Simulation summary

At the HSEsol+SOC level, Ta2IrAl3 (P63/mmc) shows a density of states N(E) averaged over approximately EF ± 0.4 eV of 0.386 states/eV per atom.
According to r2SCAN + spin-orbit coupling, mobile electrons in LaPdSb (P63/mmc) (remark: The undoped crystal's own electrons and holes change the coefficient by 10 μV/K or more up to 10²¹ per cm³ at 300 K, up to 10²¹ at 600 K and up to 10²¹ at 900 K, and the second set's often at heavier doping and lower temperature too. Those values, of which some even have their sign reversed, hang on the overlap, and on giving electrons and holes the same relaxation time) has a 900 K Seebeck coefficient when doped to 1e+18 carriers per cubic centimeter of 2 μV/K, a 900 K Seebeck coefficient when doped to 1e+19 carriers per cubic centimeter of 1 μV/K and a 900 K Seebeck coefficient when doped to 1e+21 carriers per cubic centimeter of -73 μV/K.
At the r²SCAN level, CaGaGe (C2/m) shows a R(450 nm) of 55 %, a R(550 nm) of 54 %, a R(633 nm) of 52 % and a R(650 nm) of 52 %.
At the r2SCAN+U+rVV10 level, Y2CoSnO6 (P21/m) shows an E_form of -2.8 eV per atom.
At the r2SCAN+rVV10 level, Tl2Pb(TeO3)2 (R-3m) shows an electron band mass of 0.51 m0.
According to r²SCAN, AuGeSi (Pmm2) has a plasma frequency of 3.97 eV, an rms electron group velocity at EF of 9.12 ×10⁵ m/s, a product of resistivity and mean free path of 28.8 ×10⁻¹⁶ Ω m², a plasma frequency along the direction where it is lowest of 1.25 eV, a largest principal plasma frequency of 6.12 eV and a resistivity–mean free path product along the best axis of 12.3 ×10⁻¹⁶ Ω m².
At the LDA level, La2AgIn3 (P3m1) shows a density of states N(E) averaged over approximately EF ± 0.2 eV of 0.228 states/eV per atom.
At the r2SCAN+rVV10 level, C13H12ClNO (P-1) shows an EFG tensor eigenvalue Vzz for O of 14.8 ×10²¹ V/m², an O-site field-gradient asymmetry parameter of 0.87, a size of the O NMR quadrupolar coupling CQ of 9.18 MHz, a highest NQR transition frequency for O of 2.48 MHz, an EFG tensor eigenvalue Vzz for N of -8.41 ×10²¹ V/m² and a N-site field-gradient asymmetry parameter of 0.29.
According to r2SCAN + spin-orbit coupling, Zr8Mn (I4/mmm) has a MAE/V of -0.078 MJ/m³, an E_MAE of -0.099 meV per magnetic atom and a spin magnetisation of 0.21 T.
According to r²SCAN, Pd8Pt2Ge (C2/m) has a lightness in the CIE L*a*b* color space of 86, an a* of 1, a CIELAB b* of 4 and a C* of 4.
At the r2SCAN+rVV10 level, Cu(111) on Zr-ended ZrB2(0001) (aluminium diboride structure) shows an interfacial cleavage energy of 4.09 J/m^2, a work of adhesion (limited to the metal's work of cohesion) of 3.71 J/m^2, a contact angle (CA) of 0 deg and an equilibrium interface separation deq of 2.40 Å.
At the r²SCAN level, Cu2AsSe3 (Fdd2) shows a plasma frequency of 1.65 eV, an rms electron group velocity at EF of 1.94 ×10⁵ m/s, a product of resistivity and mean free path of 40.5 ×10⁻¹⁶ Ω m², a plasma frequency along the direction where it is lowest of 1.10 eV, a largest principal plasma frequency of 2.07 eV and a resistivity–mean free path product along the best axis of 29.2 ×10⁻¹⁶ Ω m².